DFT-LDA gives SiGe in P4322 (-1.2% uniaxial strain along [001]) a calculated smallest direct gap of 0.234 eV. DFT (r2SCAN) predicts that Rb2B4O7 in P-1 has a shear modulus of 23.8 GPa, a Young's modulus of 61.4 GPa, a Poisson ratio of 0.29, a density of 3.25 g/cm³, a hydrostatic bulk modulus of 47.7 GPa and a universal anisotropy index of 1.3. DFT (PBEsol) gives CaZnGe2 in R-3m a volume of 20.6 Å³/atom. hybrid DFT (HSE06) predicts that K3ZnCl5 in I4/mcm has a calculated band gap of 5.70 eV. DFT (r2SCAN) predicts that ordered Hf0.5Ti0.5Ge2 in Amm2 has a mean interband ε2 from 800 to 2500 nm of 37. DFT (r2SCAN) gives CaNi3Zn2 in P6/mmm a density of 6.607 g/cm³, a mean distance to the nearest neighbour of 2.512 Å, a lattice constant a of 5.119 Å, a lattice constant c of 3.841 Å and a mean distance from the Zn site to its 6 nearest neighbours of 2.423 Å. r²SCAN+rVV10 with HSE06 band edges predicts that a Cu-on-Si antisite in La3CuSiSe7 in P63 (remark: further charges may be stable) has an emission width at 300 K (electron capture at charge -2) of 0.28 eV. r²SCAN+rVV10 gives Sc2SiO2 in I4/mmm a calculated band gap of 0.00 eV. r²SCAN+U predicts that RbNpO2(CO3) in Pmn21 has a net moment of 0.25 μB/atom. DFT (r2SCAN) gives Ca11Fe2N10 in Cm a volume of 17.4 Å³/atom. DFT (r2SCAN) predicts that ordered Cd0.5Mg0.5S in Pmn21 (-2.4% uniaxial strain along [001]) has a longest distance from S to its first shell of neighbours of 2.545 Å and a mean transverse strain of 1.010 %. DFT (r2SCAN) predicts that YZnSn2 in P4/nmm has an elastic constant (C11) of 118 GPa, an elastic constant (C12) of 52.6 GPa, an elastic constant (C13) of 44.8 GPa, an elastic constant (C33) of 90.1 GPa, an elastic constant (C44) of 31.4 GPa and an elastic constant (C66) of 54.0 GPa.